First-principles data

When SnNb (P2₁3, #198) is calculated with DFT (r2SCAN), the real dielectric function ε_1(633 nm) is 3.3 and the imaginary dielectric function ε_2(633 nm) is 18.
When AuCuZr₂ (P4mm, #99) is calculated with DFT (r2SCAN), the real dielectric function ε_1(633 nm) is 10 and the imaginary dielectric function ε_2(633 nm) is 25.
We ran DFT (r2SCAN) on ordered MgIn₀.₂Ga₀.₈ (P4/mmm, #123) and found that its real dielectric function ε_1(633 nm) is -22 and its imaginary dielectric function ε_2(633 nm) is 3.2.
We ran DFT (r2SCAN) on Ga₅AgMg₆ (Cmmm, #65) and found that its real dielectric function ε_1(633 nm) is -16 and its imaginary dielectric function ε_2(633 nm) is 12.
We ran DFT (r2SCAN) on Mg₂Ca₆P (Fm3̄m, #225) and found that its real dielectric function ε_1(633 nm) is -4.9 and its imaginary dielectric function ε_2(633 nm) is 5.4.
When Zn₈AgCa₃ (R3m, #160) is calculated with DFT (r2SCAN), the real dielectric function ε_1(633 nm) is -14 and the imaginary dielectric function ε_2(633 nm) is 17.
When Ca2AlGe (Amm2) is calculated with DFT (r2SCAN), the real dielectric function ε_1(633 nm) is 2.7 and the imaginary dielectric function ε_2(633 nm) is 18.
We ran DFT (r2SCAN) on AlRh₂Ca₂ (Immm, #71) and found that its real dielectric function ε_1(633 nm) is 1.1 and its imaginary dielectric function ε_2(633 nm) is 12.
When SrPdGa2Ge (Cmcm) is calculated with DFT (r2SCAN), the real dielectric function ε_1(633 nm) is -0.92 and the imaginary dielectric function ε_2(633 nm) is 16.
We ran DFT (r2SCAN) on GdYbAg2 (Fm-3m) and found that its real dielectric function ε_1(633 nm) is -5.8 and its imaginary dielectric function ε_2(633 nm) is 6.4.
When AlZn₁₁La (C2/m, #12) is calculated with DFT (r2SCAN), the real dielectric function ε_1(633 nm) is -16 and the imaginary dielectric function ε_2(633 nm) is 47.
We ran DFT (r2SCAN) on Ga₃Mg₉Ba (C2/m, #12) and found that its real dielectric function ε_1(633 nm) is -21 and its imaginary dielectric function ε_2(633 nm) is 22.
We ran DFT (r2SCAN) on Zn₂AuAgBa (Imm2, #44) and found that its real dielectric function ε_1(633 nm) is -13 and its imaginary dielectric function ε_2(633 nm) is 12.
We ran r²SCAN+rVV10 on SnY₄Te₃ (I4/mmm, #139) and found that its real dielectric function ε_1(633 nm) is 5.1 and its imaginary dielectric function ε_2(633 nm) is 8.5.
When AlAu₂Mg₈ (Imm2, #44) is calculated with DFT (r2SCAN), the real dielectric function ε_1(633 nm) is -15 and the imaginary dielectric function ε_2(633 nm) is 33.
When H2ICl2 (C2/c) is calculated with r²SCAN+rVV10, the real dielectric function ε_1(633 nm) is 1.9 and the imaginary dielectric function ε_2(633 nm) is 0.10.
We ran DFT (r2SCAN) on Ca2Cu4AlGe3 (P-4m2) and found that its real dielectric function ε_1(633 nm) is -4.3 and its imaginary dielectric function ε_2(633 nm) is 11.
When AlPd₂Ba (Pmmn, #59) is calculated with DFT (r2SCAN), the real dielectric function ε_1(633 nm) is -7.7 and the imaginary dielectric function ε_2(633 nm) is 11.
When In₂PtPd₃ (Cmmm, #65) is calculated with DFT (r2SCAN), the real dielectric function ε_1(633 nm) is -6.4 and the imaginary dielectric function ε_2(633 nm) is 20.
When Fe₃Mn₃MgP₄ (P6̄m2, #187) is calculated with DFT (r2SCAN), the real dielectric function ε_1(633 nm) is 8.6 and the imaginary dielectric function ε_2(633 nm) is 18.
When Zr₂Hf₃MgN₆ (C2/m, #12) is calculated with DFT (r2SCAN), the real dielectric function ε_1(633 nm) is -11 and the imaginary dielectric function ε_2(633 nm) is 6.8.
When Y₈C₃NSe₄ (R3̄m, #166) is calculated with DFT (r2SCAN), the real dielectric function ε_1(633 nm) is 9.1 and the imaginary dielectric function ε_2(633 nm) is 5.8.
We ran DFT (r2SCAN) on Rh2Ti4S9 (P-3c1) and found that its real dielectric function ε_1(633 nm) is 0.91 and its imaginary dielectric function ε_2(633 nm) is 12.
When Ag₂Pd₃Y (Cmmm, #65) is calculated with DFT (r2SCAN), the real dielectric function ε_1(633 nm) is 1.0 and the imaginary dielectric function ε_2(633 nm) is 15.
When Y2InSi2 (Pbam) is calculated with DFT (r2SCAN), the real dielectric function ε_1(633 nm) is 2.1 and the imaginary dielectric function ε_2(633 nm) is 25.
We ran DFT (r2SCAN) on Rh₂YLaB₂N₂ (P4mm, #99) and found that its real dielectric function ε_1(633 nm) is 9.1 and its imaginary dielectric function ε_2(633 nm) is 12.
When Ca3CuGa3 (C2/m) is calculated with DFT (r2SCAN), the real dielectric function ε_1(633 nm) is -7.3 and the imaginary dielectric function ε_2(633 nm) is 16.
We ran DFT (r2SCAN) on RhVZr₂ (P4/mmm, #123) and found that its real dielectric function ε_1(633 nm) is -2.6 and its imaginary dielectric function ε_2(633 nm) is 23.
We ran DFT (r2SCAN) on Ga₂Cu₅Pd (Pbam, #55) and found that its real dielectric function ε_1(633 nm) is -8.9 and its imaginary dielectric function ε_2(633 nm) is 12.
We ran DFT (r2SCAN) on AuPd₂Ca₂ (C2/c, #15) and found that its real dielectric function ε_1(633 nm) is -4.0 and its imaginary dielectric function ε_2(633 nm) is 14.
When Pd₂La₂SiAs (P6̄m2, #187) is calculated with DFT (r2SCAN), the real dielectric function ε_1(633 nm) is -0.55 and the imaginary dielectric function ε_2(633 nm) is 12.
We ran r²SCAN+rVV10 on LaSn2Sb2 (Cmcm) and found that its real dielectric function ε_1(633 nm) is -4.9 and its imaginary dielectric function ε_2(633 nm) is 26.